When CsIn2NpCl6 (R3) is calculated with r2SCAN+rVV10, the energy above the hull (EAH) is 101 meV atom⁻¹, the E_coh per atom is 3.70 eV/atom, the density is 4.00 g cm⁻³ and the spin-orbit-corrected formation energy per atom is -1.792 eV/atom. When Ni2CuCaBa2F14 (C2/c) is calculated with r2SCAN+U, the principal EFG component Vzz at the Ni site is -10.7 ×10²¹ V/m², the (Vxx − Vyy)/Vzz at the Ni site is 0.39, the magnitude of e²qQ/h at the Ni site is 42.1 MHz and the highest ν_NQR(Ni) is 21.6 MHz. When orthorhombic germanium(IV) sulfide (Fdd2) is calculated with r2SCAN+rVV10 and r2SCAN, the electron polaron coupling constant α is 1.37, the polaronic binding energy of a conduction electron is 49 meV, the electron effective mass including polaronic renormalisation is 1.5 m0, the Frohlich coupling strength for holes is 2.84, the binding energy of the hole polaron is 104 meV and the effective mass of the hole polaron is 8.3 m0. When a V(O) center in Y3TaO7 (yttrium tantalum oxide) (Cmcm) (16h site at (0.2, 0.38, 0.53)) is calculated with r2SCAN with HSE06 band edges (remark: The perfect crystal gains by a distortion that a defect or a carrier set off in another calculation, so it is probably unstable at 0 K, and these numbers are for the undistorted form), the E(2+/0) - E_VBM is 3.92 eV, the E_CBM - E(2+/0) is 1.21 eV, the E(0/-) - E_VBM is 4.09 eV, the E_CBM - E(0/-) is 1.03 eV, the E(-/2-) - E_VBM is 4.20 eV and the E_CBM - E(-/2-) is 0.92 eV. When TiAuGaAl intermetallic (Pmmm) is calculated with r2SCAN, the stiffness matrix element C11 is 207 GPa, the stiffness matrix element C12 is 103 GPa, the stiffness matrix element C13 is 90.3 GPa, the stiffness matrix element C22 is 213 GPa, the stiffness matrix element C23 is 105 GPa and the stiffness matrix element C33 is 198 GPa. When Cs substituting for Ba (site 1 of 2) in BaTiO3 (C2221) (1 in 6) is calculated with HSE06 (remark: doubtful: it includes the strain energy of another functional's geometry), the substitutional energy is 5.7 eV. When L12 Fe3Al (Pm-3m) is calculated with r2SCAN, the calculated band gap is 0.0 eV. As measured, Fe3Al (Fm-3m) has a band gap of 0 eV (metallic, no gap). We ran r2SCAN on PdPt2Te2 (palladium platinum telluride) (P-1) and found that its DOS(EF) (with SOC) is 0.40 per eV per atom. When HfPdZn4 intermetallic (P4/mmm) is calculated with PBEsol, the cell volume per atom is 15 A^3/atom. When CrNi4 (I4/m) is calculated with r2SCAN, the magnitude of e²qQ/h at the Ni site is 7.13 MHz and the highest ν_NQR(Ni) is 3.81 MHz. When Cu2SiSe3 (Cmc2_1) is calculated with BLYP, the effective mass of electrons is 0.10 m0. We ran r2SCAN + SOC on electrons in AlSiTe (R-3m) (remark: The undoped crystal's own electrons and holes change the coefficient by 10 μV/K or more up to 10¹⁸ per cm³ at 900 K, and the second set's often at heavier doping and lower temperature too. Those values hang on the gap, and on giving electrons and holes the same relaxation time. r2SCAN usually makes a gap too narrow. HSE06 gives these bands a gap of 1.44 eV) and found that its peak τ-scaled power factor σS²/τ at 300 K under the constraint abs(S) ≥ 100 μV K⁻¹ is 24 ×10¹⁰ W/(m K² s). We ran r2SCAN on Eu5Zr3S12 (P-62m) (remark: the magnetic order is undecided) and found that its site magnetic moment (max.) is 6.62 Bohr magnetons, its magnetisation μ0M is 0.83 T, its abs(P(EF)) is 100 % and its energy change from FM to the most stable non-FM ordering is 2 meV per magnetic atom. When TlSr4Hf12TaO32 (P1) is calculated with HSE06, the calculated electronic band gap Eg with SOC included is 4.77 eV, the density is 8.97 g cm⁻³ and the E_compound − E_competing phases is 8 meV atom⁻¹. We ran HSE06 on Rb4YAc3O8 (R-3m) and found that its calculated band gap is 4.2 eV. When Ra2HfSe4 (I4/mmm) is calculated with r2SCAN+rVV10 shifted to the HSE06 gap, the ordinary-ray index of refraction at a wavelength of 589 nm is 3.00 and the refractive index at 589 nm for light polarized along c is 2.89. When antiperovskite AlCe3C is calculated with r2SCAN, the stiffness matrix element C11 is 134 GPa, the stiffness matrix element C12 is 21.7 GPa and the stiffness matrix element C44 is 39.4 GPa. We ran dielectric-dependent PBE0 on amorphous Si0.6Hf0.4O2 on InGaAs2 (remark: a learned potential made the glass; this method failed its lab check) and found that its calculated band-gap energy of the gate insulator is 7.980 eV. We ran r2SCAN on Mo2RhPt intermetallic (Pmm2) and found that its CIE L* is 82, its CIELAB a* is 0.00, its CIELAB yellow-blue coordinate b* is -2 and its metric chroma C*ab is 2. When Ni8Ga intermetallic (I4/mmm) is calculated with r2SCAN, the shear modulus μ is 95.1 GPa, the elastic modulus (E) is 248 GPa, the ν is 0.30, the density is 9.26 g cm⁻³, the incompressibility K is 211 GPa and the universal anisotropy index A^U is 0.97. We ran r2SCAN on Al2ZrO5 (aluminum zirconium oxide) (Cmcm) (-0.5% biaxial strain parallel to (001)) and found that its maximum first-shell bond length around oxygen is 2.261 Å and its strain component in the direction normal to (001) is 0.576 %. When SrIn2Se2S2 (Cccm) is calculated with r2SCAN+rVV10, the stiffness matrix element C11 is 108 GPa, the stiffness matrix element C12 is 18.6 GPa, the stiffness matrix element C13 is 22.0 GPa, the stiffness matrix element C22 is 55.2 GPa, the stiffness matrix element C23 is 18.8 GPa and the stiffness matrix element C33 is 61.8 GPa. When CrGe3 (Cmmm) is calculated with r2SCAN, the site magnetic moment (max.) is 3.24 Bohr magnetons, the magnetisation μ0M is 0.00 T and the abs(P(EF)) is 3 %. When MoCoGa intermetallic (I4mm) is calculated with r2SCAN, the mean Mo Bader volume is 14.7 Å³, the mean Co Bader volume is 11.9 Å³ and the mean Ga Bader volume is 12.8 Å³.